DFT results

Compound, Symmetry, Functional, R at λ = 450 nm [%], R at λ = 550 nm [%], R at λ = 633 nm [%], R at λ = 650 nm [%]
Sc3ZrPt4, I4/mmm, r²SCAN, 15, 55, 60, 62
gallium germanide (Ga3Ge), "Fm-3m, no. 225", r²SCAN, 93, 93, 92, 92
Sr2CuIn8 intermetallic, "P4/mmm, no. 123", r²SCAN, 75, 78, 79, 79
MnRhGa2, P4/mmm, r²SCAN, 45, 43, 51, 52